Simulation summary

Compound; Space group; Theory; Elastic constant C24 [GPa]; Elastic constant C25 [GPa]; Elastic constant C26 [GPa]; Elastic constant C34 [GPa]; Elastic constant C35 [GPa]; Elastic constant C36 [GPa]
TiCrO3; P1, No. 1; r2SCAN+U; 0.5; 6.4; -5.6; -1.9; 1.5; -2.5
CuSeF6; P-1, No. 2; r2SCAN; -10.1; 3.2; -3.9; 11.7; -5.8; -5.0